BaCaMgTe3 (space group Cmcm, #63) was studied in r²SCAN+rVV10 (remark: elastically unstable), where its elastic modulus c44 equals -2.0 GPa, its elastic modulus c55 equals 22.6 GPa and its elastic modulus c66 equals 28.8 GPa. Within r2SCAN meta-GGA, Ca3NBr3 (space group P21/m, #11) is found to have a net spin moment of 0.00 μB per atom.